Crystal  Symmetry  Method  Remark  Result
Cr$_{2}$Ni$_{6}$Ru  C2/m, #12  DFT (r2SCAN)  -  energy above hull 53 meV/atom; cohesive energy 4.52 eV/atom; states at Fermi level 1.06 per eV per atom; unenhanced Sommerfeld coefficient 22.50 mJ/(mol K²); density 9.04 g/cm³
Fe$_{6}$Ni$_{5}$Ga  Immm, #71  DFT (r2SCAN)  -  energy above hull 26 meV/atom; cohesive energy 4.63 eV/atom; states at Fermi level 0.56 per eV per atom; unenhanced Sommerfeld coefficient 15.7 mJ/(mol K²); density 8.45 g/cm³
CaTi$_{2}$NbIn$_{2}$  P4/mmm, #123  a learned potential, harmonic, on a structure that the potential relaxed and DFT didn't  -  ratio of the lowest phonon gap's upper edge to its lower (1 if there is no gap) by a learned potential 1; zero-point energy by a learned potential 28.3 meV per atom; vibrational entropy at 298 K by a learned potential 212.4 J/(mol K)
Ti3Ta3Ir2  R32  DFT (r2SCAN)  -  energy above hull 0.0 meV/atom; cohesive energy 7.12 eV/atom; states at Fermi level 0.61 per eV per atom; unenhanced Sommerfeld coefficient 11.44 mJ/(mol K²); density 13.73 g/cm³; formation energy with spin-orbit coupling -0.614 eV/atom
VRh$_{2}$Zn  Fm$\bar{3}$m, #225  DFT (r2SCAN)  -  energy above hull 20 meV/atom; cohesive energy 4.74 eV/atom; states at Fermi level 0.59 per eV per atom; unenhanced Sommerfeld coefficient 5.56 mJ/(mol K²); density 9.96 g/cm³
Ti$_{2}$VAu  P4$_{2}$/mmc, #131  DFT (r2SCAN)  -  energy above hull 0.0 meV/atom; cohesive energy 4.69 eV/atom; states at Fermi level 0.70 per eV per atom; unenhanced Sommerfeld coefficient 6.60 mJ/(mol K²); density 8.98 g/cm³; formation energy with spin-orbit coupling -0.359 eV/atom
NiZn$_{2}$In  P6$_{3}$/mmc, #194  PBEsol+DMFT  -  electronic heat capacity coefficient γ 2.892 mJ/(mol K²)
Zn$_{3}$Sc$_{3}$N$_{5}$  P6$_{3}$/mmc, #194  r2SCAN, harmonic  -  ratio of the lowest phonon gap's upper edge to its lower (1 if there is no gap) by r2SCAN 1; zero-point energy by r2SCAN 63.1 meV per atom; vibrational entropy at 298 K by r2SCAN 216 J/(mol K)
Ca$_{28}$Ga$_{11}$  Imm2, #44  DFT (r2SCAN)  -  energy above hull 0.0 meV/atom; cohesive energy 2.66 eV/atom; states at Fermi level 0.16 per eV per atom; unenhanced Sommerfeld coefficient 15.2 mJ/(mol K²); density 2.62 g/cm³
HfTa$_{4}$Fe  C2/m, #12  PBEsol+DMFT  -  electronic heat capacity coefficient γ 17.268 mJ/(mol K²)
CuCoAlSe$_{4}$  P4$_{1}$22, #91  DFT (r2SCAN)  -  isochoric heat capacity (50 K) 42.7 J/(mol K); isochoric heat capacity (100 K) 104.3 J/(mol K); isochoric heat capacity (200 K) 150.5 J/(mol K); isochoric heat capacity (298 K) 163.1 J/(mol K); isochoric heat capacity (600 K) 171.5 J/(mol K); isochoric heat capacity (1000 K) 173.6 J/(mol K)
Zr$_{2}$Rh$_{5}$Pt  Pbam, #55  DFT (r2SCAN)  -  energy above hull 0.0 meV/atom; cohesive energy 6.36 eV/atom; states at Fermi level 0.64 per eV per atom; unenhanced Sommerfeld coefficient 12.16 mJ/(mol K²); density 12.09 g/cm³; formation energy with spin-orbit coupling -0.824 eV/atom
FeRh$_{5}$Al$_{4}$  P4/mmm, #123  DFT (r2SCAN)  -  energy above hull 10 meV/atom; cohesive energy 5.61 eV/atom; states at Fermi level 0.27 per eV per atom; unenhanced Sommerfeld coefficient 6.3 mJ/(mol K²); density 8.51 g/cm³
Sc$_{3}$NiRh$_{2}$In$_{3}$  P$\bar{6}$2m, #189  DFT (r2SCAN)  -  energy above hull 32 meV/atom; cohesive energy 4.57 eV/atom; states at Fermi level 0.64 per eV per atom; unenhanced Sommerfeld coefficient 13.59 mJ/(mol K²); density 7.49 g/cm³
amorphous Zr60Ta23Ge17 oxide  -  r2SCAN+rVV10  a learned potential made the glass  vibrational entropy at 300 K 2.30 k_B per atom; zero-point energy 71.0 meV/atom
ErMoO$_{4}$F  P2$_{1}$/c, #14  DFT (r2SCAN)  -  isochoric heat capacity (50 K) 25.9 J/(mol K); isochoric heat capacity (100 K) 64.4 J/(mol K); isochoric heat capacity (200 K) 110.6 J/(mol K); isochoric heat capacity (298 K) 133.0 J/(mol K); isochoric heat capacity (600 K) 160.3 J/(mol K); isochoric heat capacity (1000 K) 168.7 J/(mol K)